Calculated properties

Within the Boltzmann equation for a metal (on r2SCAN's electron-phonon coupling, with PBEsol's spin-orbit correction), YSnSi (Cmcm) (spin-orbit: if heavy) is found to have a resistivity due to phonon scattering at 300 K, calculated with the r2SCAN functional and any correction for spin-orbit interaction of 18.61 μΩ-cm, a lowest principal resistivity ρ_min at 300 K (phonon scattering only) of 11.34 μΩ-cm, an electrical resistivity anisotropy ratio (max/min) of 4.98, an electron mean free path λ at 300 K (r2SCAN, with any SOC correction) of 8.6 nm, an electron Drude lifetime τ_D at T = 300 K from r2SCAN, with spin–orbit correction if any of 9.9 fs and a line resistivity at 8 nm linewidth and 300 K (square cross-section, r2SCAN with any spin-orbit coupling correction) of 21.3 μΩ-cm.

Li₅Pd₄Pt (R-3m) (spin-orbit: if heavy) was studied in the Boltzmann equation for a metal (on r2SCAN's electron-phonon coupling, with PBEsol's spin-orbit correction), where its resistivity due to phonon scattering at 300 K, calculated with the r2SCAN functional and any correction for spin-orbit interaction equals 3.83 μΩ-cm, its lowest principal value of ρ_e-ph at 300 K from r2SCAN with any correction for spin-orbit interaction equals 2.82 μΩ-cm, its resistivity anisotropy ρ_max/ρ_min (r2SCAN, with any spin-orbit correction) equals 4.83, its electron mean free path λ at 300 K (r2SCAN, with any SOC correction) equals 33.8 nm, its electron Drude lifetime τ_D at T = 300 K from r2SCAN, with spin–orbit correction if any equals 34.6 fs and its line resistivity at 8 nm linewidth and 300 K (square cross-section, r2SCAN with any spin-orbit coupling correction) equals 7.5 μΩ-cm.